compound  symmetry  system  theory  remark  result
Sr3Mg6Si5  P63/m  (11-22) surface  r2SCAN  may be polar  surface energy per unit area 0.83 J/m^2
La₆Ge₂PTe₃  C2/m  -  r2SCAN+rVV10  -  computed E_gap 0.00 eV
MoWS₄  Amm2  niobium-on-molybdenum substitution (Nb_Mo)  r2SCAN+rVV10 with HSE06 band edges  -  (−1/0) defect level above the top of the valence band 0.10 eV; (−1/0) defect level below the bottom of the conduction band 1.43 eV
Nb₂Zr₄Ge₃C₃  C2/c  -  r2SCAN  -  EFG tensor eigenvalue V_zz for Nb 1.16 ×10²¹ V/m²; EFG asymmetry (Nb) 0.83; Nb NQCC (absolute value) 9.01 MHz; highest nuclear quadrupole resonance frequency of niobium 1.41 MHz
Pt₂Y₆C  C2/m  (401) surface plane  r2SCAN  -  surface energy per unit area 1.13 J/m^2
KNaPrTaO5  P4/nmm  -  HSE06  -  electronic dielectric constant 3.11; optical refractive index 1.76; double refraction 0.044; sub-gap reflectivity R 0.076; electronic polarizability 13.6 Å³ per formula unit
GaIn₄P₄As  I-4m2  at a pressure of 2 GPa  r2SCAN  -  lowest ω_opt(Γ) (< 0 if imaginary) 47.53 cm^-1
Hg₄Se₃S  Pmn2₁  -  r2SCAN+rVV10  -  Hg 5d orbital occupancy per atom 10; band center ε_5d − E_F of occupied Hg states -6.67 eV; Se 4p orbital occupancy per atom 5.0; band center ε_4p − E_F of occupied Se states -2.58 eV; S 3p orbital occupancy per atom 5.0; band center ε_3p − E_F of occupied S states -3.01 eV
Al₅AgS₈  F-43m  temperature: 300 K  r2SCAN  -  lattice heat conductivity 3.1 W/m-K; κ_L (isotopically pure) 3.1 W/m-K; lattice thermal conductivity of a polycrystal with 100 nm grains 2.3 W/m-K; lattice heat diffusivity 1.6 mm²/s; constant-volume heat capacity 1.93 MJ/(m³ K); heat-capacity-weighted anharmonic linewidth-to-frequency ratio in percent 2.2
PdCu₂O₄  P-1  -  r2SCAN  -  electron effective mass 0.76 m_e
Sr2Pt4Zn3Sb  P-4m2  -  r2SCAN  -  bulk resistivity times mean free path along the axis where the product is largest 37.7 ×10⁻¹⁶ Ω m²
SrXe₃F₁₈P₂  C2/m  -  r2SCAN+rVV10  -  energy above hull (E_hull) 0.0 meV atom⁻¹; crystal binding energy relative to isolated atoms 3.30 eV per atom; crystal density 3.92 g/cm^3; formation energy per atom including spin-orbit coupling -2.270 eV per atom
Ge₂SSe₂Te  P3m1  -  SCAN+rVV10  -  mean atomic volume 23.4 Å³ per atom
Ca₂SrTe₃  Immm  nitrogen-on-tellurium substitution (N_Te), 4j site at (0.5, 0, 0.17)  r2SCAN+rVV10 with HSE06 band edges  -  (−1/0) defect level above the top of the valence band 0.54 eV; (−1/0) defect level below the bottom of the conduction band 1.78 eV
2D heterostructure zirconium disulfide/molybdenum diselenide  -  -  r2SCAN+rVV10 with HSE06 band edges  this method failed a lab check: barrier for holes  valence-band edge of MoSe₂ above that of ZrS₂ 1.32 eV
Y2Au2In  P4/mbm  (201) surface  r2SCAN  -  surface energy per unit area 1.04 J/m^2
Ta2VSe2S4  Cm  -  r2SCAN+rVV10  -  EFG tensor eigenvalue V_zz for Ta -22.1 ×10²¹ V/m²; EFG asymmetry (Ta) 0.15; Ta NQCC (absolute value) 1692 MHz; highest nuclear quadrupole resonance frequency of tantalum 362 MHz; EFG tensor eigenvalue V_zz for V -3.64 ×10²¹ V/m²; EFG asymmetry (V) 0.04
sulvanite-type TaCu₃Se₄  -  -  r2SCAN  -  vibrational frequency with the highest IR intensity 280 cm^-1; IR intensity of the most intense mode 172 km/mol; total infrared absorption intensity 189 km/mol; frequency of the highest polar LO mode 284 cm^-1
beta-Si3N4  P63/m  P on Si's site next to interstitial O  HSE06  the host may rearrange around O_i(-2)  binding energy E_b (Fermi level in the middle of the gap, > 0 is attractive) 1.90 eV
NiFe  Fd-3m  -  r2SCAN  -  Fe 3d orbital occupancy per atom 6.7; band center ε_3d − E_F of occupied Fe states -2.95 eV; Ni 3d orbital occupancy per atom 8.8; band center ε_3d − E_F of occupied Ni states -2.29 eV
MoAgSr₂O₆  P2₁/c  -  r2SCAN  -  mean atomic volume 13.5 Å³ per atom
Co₂IrNb  P4/mmm  (110)-plane biaxial strain: -1.6%  HSEsol  -  computed E_gap 0.00 eV
HoLi₂IO₆  R-3  -  r2SCAN shifted to the HSE06 gap  -  index of refraction at 589 nm for light polarized perpendicular to the c-axis 1.83; c-axis refractive index at 589 nm 1.85
Al₅ScC₄O  R3m  -  TASK  -  computed TASK band gap indirectness (E_dir − E_g) 0.81 eV